Calculated properties

With r²SCAN, we obtain for lanthanum ruthenium antimonide (LaRu2Sb2) in P4/nmm a plasma frequency of 3.54 eV, a rms Fermi velocity of 4.09 ×10⁵ m/s, a resistivity times mean free path of 17.3 ×10⁻¹⁶ Ω m², a lowest plasma frequency of 1.81 eV, a highest plasma frequency of 4.15 eV and a resistivity times mean free path along best axis of 13.0 ×10⁻¹⁶ Ω m². Calculations on TiTa2W intermetallic in Fm-3m with r²SCAN yield a plasma frequency of 5.66 eV, a rms Fermi velocity of 4.40 ×10⁵ m/s and a resistivity times mean free path of 7.47 ×10⁻¹⁶ Ω m². Calculations on lanthanum cobalt gallium germanide (La3CoGa3Ge2) in P-62m with r²SCAN yield a plasma frequency of 2.50 eV, a rms Fermi velocity of 3.75 ×10⁵ m/s, a resistivity times mean free path of 31.1 ×10⁻¹⁶ Ω m², a lowest plasma frequency of 2.24 eV, a highest plasma frequency of 2.94 eV and a resistivity times mean free path along best axis of 21.0 ×10⁻¹⁶ Ω m². With r²SCAN, we obtain for NiRuIr4 intermetallic in Pmmm a plasma frequency of 5.78 eV, a rms Fermi velocity of 4.18 ×10⁵ m/s, a resistivity times mean free path of 6.71 ×10⁻¹⁶ Ω m², a lowest plasma frequency of 5.24 eV, a highest plasma frequency of 6.29 eV and a resistivity times mean free path along best axis of 6.02 ×10⁻¹⁶ Ω m². Calculations on calcium ruthenium iridium germanide (Ca2RuIrGe2) in Ibam with r²SCAN yield a plasma frequency of 2.66 eV, a rms Fermi velocity of 3.13 ×10⁵ m/s, a resistivity times mean free path of 23.5 ×10⁻¹⁶ Ω m², a lowest plasma frequency of 1.74 eV, a highest plasma frequency of 3.04 eV and a resistivity times mean free path along best axis of 19.2 ×10⁻¹⁶ Ω m². With r²SCAN, we obtain for Sr2Pd4AlSn3 intermetallic in P-4m2 a plasma frequency of 4.85 eV, a rms Fermi velocity of 6.26 ×10⁵ m/s, a resistivity times mean free path of 13.5 ×10⁻¹⁶ Ω m², a lowest plasma frequency of 3.90 eV, a highest plasma frequency of 5.26 eV and a resistivity times mean free path along best axis of 11.1 ×10⁻¹⁶ Ω m². Calculations on Ba5Al2Sn5 intermetallic in C2/m with r²SCAN yield a plasma frequency of 2.39 eV, a rms Fermi velocity of 4.55 ×10⁵ m/s, a resistivity times mean free path of 41.9 ×10⁻¹⁶ Ω m², a lowest plasma frequency of 1.19 eV, a highest plasma frequency of 3.74 eV and a resistivity times mean free path along best axis of 18.7 ×10⁻¹⁶ Ω m². Calculations on Sr5Ag5Zn2 intermetallic in C2/m with r²SCAN yield a plasma frequency of 3.47 eV, a rms Fermi velocity of 4.79 ×10⁵ m/s, a resistivity times mean free path of 22.0 ×10⁻¹⁶ Ω m², a lowest plasma frequency of 3.29 eV, a highest plasma frequency of 3.60 eV and a resistivity times mean free path along best axis of 19.8 ×10⁻¹⁶ Ω m².